We ran r2SCAN on La11Ir4In9 intermetallic in Cmmm and found that its average QTAIM charge of La is 1.29 e, its average QTAIM charge of Ir is -1.69 e and its average QTAIM charge of In is -0.83 e.
We ran r2SCAN on PbCdO3 (lead cadmium oxide) in Pnma and found that its average QTAIM charge of Pb is 2.14 e, its average QTAIM charge of Cd is 1.32 e and its average QTAIM charge of O is -1.15 e.
We ran r2SCAN on ScMgAg intermetallic in Pnma and found that its average QTAIM charge of Sc is 1.43 e, its average QTAIM charge of Mg is 1.39 e and its average QTAIM charge of Ag is -2.83 e.
We ran r2SCAN on AgPdV2S4 (silver palladium vanadium sulfide) in P-3m1 and found that its average QTAIM charge of Ag is 0.30 e, its average QTAIM charge of Pd is 0.18 e, its average QTAIM charge of V is 1.42 e and its average QTAIM charge of S is -0.83 e.